Computed values

| formula | space group | system | functional | remark | result |
|---|---|---|---|---|---|
| Sn3SiO8 | Immm | - | DFT (LDA) | - | hole mass (harmonic mean over directions) 1.370 m_e |
| CaB2O4 | I4/m | - | DFT-PBEsol | - | hole mass (harmonic mean over directions) 1.734 m_e; shear modulus (Hill average) 47.87 GPa; Young's modulus (Hill average) 116.1 GPa; elastic constant C11 139.6 GPa; elastic constant C12 22.47 GPa |
| Sr3PbZr4Se12 | Pm | - | DFT-r2SCAN | - | hole mass (harmonic mean over directions) 0.446 m_e |
| C11H24Cl6Tl2Te2 | P-1 | - | rVV10 | - | hole mass (harmonic mean over directions) 2.919 m_e |
| NaAg2Cl3 | I4/mmm | - | DFT (LDA) | - | hole mass (harmonic mean over directions) 0.637 m_e |
| LiCd2AlSe4 | I-42m | - | DFT-PBEsol | - | hole mass (harmonic mean over directions) 0.359 m_e; shear modulus (Hill average) 16.12 GPa; Young's modulus (Hill average) 43.12 GPa; elastic constant C11 58.73 GPa; elastic constant C12 35.31 GPa |
| Al8P5As3 | Pm | - | DFT-PBEsol | - | hole mass (harmonic mean over directions) 0.313 m_e; energy relative to the Amm2 order with 38% unlike pairs -0.373 meV/atom; shear modulus (Hill average) 43.37 GPa; Young's modulus (Hill average) 110.4 GPa; Poisson's ratio (Hill average) 0.273 |
| TlTeH | P-1 | - | r2SCAN+rVV10 | doubtful: it relaxed to a cell whose proportions differ from the given one's by over 8% | hole mass (harmonic mean over directions) 2.528 m_e |
| CdPSeO2 | C2/m | - | r2SCAN+D3(BJ) | - | hole mass (harmonic mean over directions) 0.950 m_e |
| K2NaLiZn2Te4 | C222 | - | r2SCAN+D3(BJ)-ATM | doubtful | hole mass (harmonic mean over directions) 0.636 m_e |
| ZnAlPTe | R3m | - | OFR2 | - | hole mass (harmonic mean over directions) 0.280 m_e |
| In2Ga3P4As | Imm2 | - | DFT-PBEsol | - | hole mass (harmonic mean over directions) 0.150 m_e; shear modulus (Hill average) 41.26 GPa; Young's modulus (Hill average) 104.2 GPa; highest zone-centre vibration of the computed cell 366.3 cm⁻¹; Poisson's ratio (Hill average) 0.263; Vickers hardness (empirical estimate) 6.230 GPa |
| ZrSn2S4Se2 | Cm | +2.4% uniaxial strain along [010] | TASK | doubtful | hole mass (harmonic mean over directions) 1.205 m_e |
| MgTiRhIn | F-43m | - | DFT-r2SCAN | - | hole mass (harmonic mean over directions) 0.878 m_e; shear modulus (Hill average) 40.53 GPa; Young's modulus (Hill average) 110.2 GPa; elastic constant C11 153.2 GPa; elastic constant C12 118.3 GPa |
| cubic double perovskite Sr2AlNbO6 | - | +3% biaxial strain in the (001) plane, other dimensions held | DFT-PBEsol | doubtful | hole mass (harmonic mean over directions) 1.197 m_e |
| SnZnS2 | Cm | sheet, 1 layer | rVV10 | - | hole mass (harmonic mean over directions) 0.752 m_e |